DFT results

- ZnAl2 [P-3m1]: r2SCAN number of 3d electrons per zinc atom in filled states 9.9, centre of gravity of the occupied Zn 3d states with respect to the Fermi energy -7.95 eV, number of 3p electrons per aluminum atom in filled states 2.4, centre of gravity of the occupied Al 3p states with respect to the Fermi energy -4.58 eV
- tetragonal Sn3Au4CaBa2 [P-4m2, no. 115]: r2SCAN number of 5p electrons per barium atom in filled states 6.0, centre of gravity of the occupied Ba 5p states with respect to the Fermi energy -13.88 eV, number of 5d electrons per gold atom in filled states 9.7, centre of gravity of the occupied Au 5d states with respect to the Fermi energy -4.80 eV, number of 5s electrons per tin atom in filled states 1.7, centre of gravity of the occupied Sn 5s states with respect to the Fermi energy -7.32 eV
- orthorhombic La2GeSb [Cmcm, no. 63]: r2SCAN+rVV10 number of 5d electrons per lanthanum atom in filled states 2.1, number of 4f electrons per lanthanum atom in filled states 0.1, centre of gravity of the occupied La 4f states with respect to the Fermi energy -1.64 eV, number of 4s electrons per germanium atom in filled states 1.4, centre of gravity of the occupied Ge 4s states with respect to the Fermi energy -8.13 eV, number of 4p electrons per germanium atom in filled states 2.8
- trigonal Ru3ThY2 [P-3m1, no. 164]: r2SCAN number of 4d electrons per ruthenium atom in filled states 7.4, centre of gravity of the occupied Ru 4d states with respect to the Fermi energy -1.83 eV
- monoclinic PuTlCsCl6 [Cc, no. 9]: r2SCAN+U number of 5f electrons per plutonium atom in filled states 4.8, occupied Pu 5f band centre relative to the VBM -1.49 eV, number of 3p electrons per chlorine atom in filled states 5.4, occupied Cl 3p band centre relative to the VBM -1.42 eV
- orthorhombic Ti4GeSi7 [I2_12_12_1, no. 24]: r2SCAN number of 3p electrons per silicon atom in filled states 2.8, centre of gravity of the occupied Si 3p states with respect to the Fermi energy -3.99 eV
- monoclinic Rh5PtTe12 [C2/m, no. 12]: r2SCAN+rVV10 number of 5p electrons per tellurium atom in filled states 4.1, centre of gravity of the occupied Te 5p states with respect to the Fermi energy -3.14 eV
- Au5Ge [C2]: r2SCAN number of 5d electrons per gold atom in filled states 9.7, centre of gravity of the occupied Au 5d states with respect to the Fermi energy -4.48 eV, number of 4s electrons per germanium atom in filled states 1.8, centre of gravity of the occupied Ge 4s states with respect to the Fermi energy -8.10 eV, number of 4p electrons per germanium atom in filled states 2.8, centre of gravity of the occupied Ge 4p states with respect to the Fermi energy -4.30 eV